Computed values

| Crystal | Space group | Theory | Volume of the conventional unit cell (hexagonal axes) [Å³] | Number of formula units Z |
|---|---|---|---|---|
| Sr2AgGa | R3m, #160 | PET-OMat-S (machine-learned potential) | 433.6 | 3 |